Simulation summary

Crystal  Space group  Case  experimental value  Theory  Remark  Result
CdTaN2 (cadmium tantalum nitride)  P4/mmm, No. 123  -  -  PBEsol  -  electronic DOS in a window of about ±0.2 eV centered on the Fermi energy 0.257 states/eV per atom; average electron speed at the Fermi level 6.743 10⁵ m/s; polycrystalline shear modulus in the Voigt-Reuss-Hill approximation 98.94 GPa; E_VRH 262.6 GPa; C11 373.8 GPa; C12 203.7 GPa
K2VCl6  Immm  -  -  r2SCAN+U+rVV10  -  electric field gradient Vzz at K -0.28 ×10²¹ V/m²; K-site field-gradient asymmetry parameter 0.55; size of the K NMR quadrupolar coupling CQ 0.408 MHz; position of the highest-frequency peak in the potassium NQR spectrum 0.214 MHz; electric field gradient Vzz at V 9.64 ×10²¹ V/m²; V-site field-gradient asymmetry parameter 0.12
Cu6Sn5(001) (C2/c)/PtSe2(0001) (P-3m1) interface  -  -  -  r2SCAN+rVV10  -  work of separation 0.77 J m⁻²; smallest cross-interface atomic separation 2.31 Å; contact potential difference Φ(film) − Φ(substrate) -0.47 eV
GeNaPrS2Te(01-11) slab  P3m1, No. 156  -  -  r2SCAN+rVV10  -  surface formation energy 0.55 J m⁻²
beta-GaNaO2(010) slab  -  10.8 Å film  -  HSE03  doubtful: it includes the strain energy of another functional's geometry  surface formation energy 1.16 J m⁻²
Ba2Sr2Au3 intermetallic  I213, No. 199  -  -  r2SCAN  -  size of the Sr NMR quadrupolar coupling CQ 5.57 MHz; position of the highest-frequency peak in the strontium NQR spectrum 0.928 MHz
CdHg4Zn3S8 (cadmium mercury zinc sulfide)  R3m, No. 160  -  -  Stillinger-Weber (force field)  -  lowest optical phonon frequency at Γ (imaginary shown as negative) 23.20 1/cm
skippenite (Bi2Se2Te)  R-3m, No. 166  Sn_Bi  -  HSE06  further charges may be stable  trap level Et − Ev (+/-) 0.52 eV; trap depth Ec − Et (+/-) 0.68 eV
Ag2O4PRb  I-42m, No. 121  -  -  r2SCAN  -  incompressibility 69 GPa
Nb2Fe3Ir intermetallic  R-3m, No. 166  -  -  r2SCAN  -  density of states at the Fermi level with spin-orbit coupling 0.92 per eV per atom; SOC-corrected cohesive energy 5.70 eV atom⁻¹
Bi2O2Se(112) (I4/mmm)/Sr2ZnN2(110) (I4/mmm) interface  -  -  -  r2SCAN+rVV10  -  work of separation 1.14 J m⁻²; smallest cross-interface atomic separation 2.26 Å; interface dipole barrier 0.98 eV
Y3Ni2PtIn3 intermetallic  P-62m, No. 189  -  -  r2SCAN  -  interband ε2 at 3 eV 11; interband ε2 at 5 eV 7.0
As2La6S3Se  C2/m, No. 12  -  -  r2SCAN+rVV10  -  occupation n_5d per La atom 2.0; occupation n_4f per La atom 0.2; centroid of the occupied La 4f PDOS (EF = 0) -2.41 eV; occupation n_4s per As atom 1.4; centroid of the occupied As 4s PDOS (EF = 0) -10.58 eV; occupation n_4p per As atom 3.7
NaCa3OsO6  R-3c  189Os Mössbauer spectrum  -  r2SCAN  -  δ(Os) relative to the ¹⁸⁹Ir source -0.27 mm/s
NbMoO4 (niobium molybdenum oxide)  I-4m2, No. 119  -  -  PBEsol  -  lowest optical phonon frequency at Γ (imaginary shown as negative) 152.9 1/cm
LaNiC2 (lanthanum nickel carbide)  Amm2, No. 38  -  superconducting temperature = 2.7 K (CeNiC2 type)  r2SCAN  -  λep 0.77; percentage of the electron-phonon coupling constant λ from the three lowest branches 34 %; superconducting transition temperature 10 K; anisotropic superconducting transition temperature 11 K; Tc (McMillan) 11 K; Allen-Dynes superconducting critical temperature 12 K